DFT results

When Hf₂TiSSe₅ (P1) is calculated with HSE06+D3, the volume of the unit cell (Z = 1) is 216.2 Å³.

When Rb₂NiO₂ (I4/mmm) is calculated with MACE-MPA-0 (machine-learned potential), the volume of the unit cell (Z = 2) is 237.5 Å³.

When Si₂SeCTe₅ (P3m1) is calculated with rev-vdW-DF2, the volume of the unit cell is 221.0 Å³ and the number of atoms in the cell is 9.

When EuGa₂Se₄ (Fddd) is calculated with PBE, the volume of the unit cell is 6048 Å³, the number of formula units Z is 32 and the volume per atom is 27.00 Å³.

When RbLaS₂ (R3̄m) is calculated with optB88-vdW, the volume of the unit cell (hexagonal axes) is 367.6 Å³ and the number of atoms in the cell is 12.

When LaCe₂SnO (P4/mmm) is calculated with HSE06 (remark: doubtful), the volume of the unit cell (Z = 1) is 125.3 Å³.

When Ti3MnS6 (R-3) is calculated with MACE-MPA-0 (machine-learned potential), the volume of the unit cell (hexagonal axes) is 544.0 Å³, the number of atoms in the cell is 30 and the volume per atom is 18.13 Å³.

When Sc₂InGaN₄ (Imm2) is calculated with r2SCAN, the volume of the unit cell is 448.1 Å³, the number of formula units Z is 4 and the volume per atom is 14.00 Å³.

When Ti₆TlSn (Pm3̄) is calculated with r2SCAN, the volume of the unit cell is 147.2 Å³, the number of formula units Z is 1 and the volume per atom is 18.40 Å³.

When CsCl-type LuCd is calculated with r2SCAN, the volume of the unit cell (Z = 1) is 48.62 Å³.

We ran r2SCAN on LaPdP (P-6m2) and found that its volume of the unit cell (Z = 1) is 63.54 Å³ and its volume per atom is 21.18 Å³.

We ran PBEsol on fluorite-type PtGa₂ and found that its volume of the unit cell is 208.6 Å³ and its number of formula units Z is 4.